Computed values

| Formula | Space group | Functional | Remark | Result |
|---|---|---|---|---|
| NbSeO<sub>5</sub> | P1 | r2SCAN and r2SCAN+rVV10 | signs depend on the cell's orientation | bare electronic contribution to r<sub>33</sub> 0.86 pm/V; bare electronic contribution to r<sub>53</sub> 0.94 pm/V; bare electronic contribution to r<sub>43</sub> 1.12 pm/V; bare electronic contribution to r<sub>22</sub> 1.49 pm/V; bare electronic contribution to r<sub>32</sub> 0.92 pm/V; bare electronic contribution to r<sub>31</sub> 0.92 pm/V |
| ZnInAlSe<sub>4</sub> | I-4 | r2SCAN and r2SCAN+rVV10 | signs depend on the cell's orientation | bare electronic contribution to r<sub>41</sub> 2.58 pm/V; bare electronic contribution to r<sub>63</sub> 2.57 pm/V; bare electronic contribution to r<sub>13</sub> -0.26 pm/V; bare electronic contribution to r<sub>51</sub> -0.26 pm/V |
| chalcopyrite silver gallium selenide | - | r2SCAN and r2SCAN+rVV10 | signs depend on the cell's orientation | bare electronic contribution to r<sub>41</sub> -2.94 pm/V; bare electronic contribution to r<sub>63</sub> -2.88 pm/V |
| LuTa<sub>7</sub>O<sub>19</sub> | P-6c2 | r2SCAN | signs depend on the cell's orientation | bare electronic contribution to r<sub>22</sub> 0.13 pm/V |
| Ag3SiF7 | Cm | r2SCAN | signs depend on the cell's orientation | bare electronic contribution to r<sub>31</sub> 1.33 pm/V; bare electronic contribution to r<sub>11</sub> 0.54 pm/V; bare electronic contribution to r<sub>21</sub> -0.50 pm/V; bare electronic contribution to r<sub>23</sub> 0.10 pm/V; bare electronic contribution to r<sub>51</sub> -0.11 pm/V; bare electronic contribution to r<sub>53</sub> 1.40 pm/V |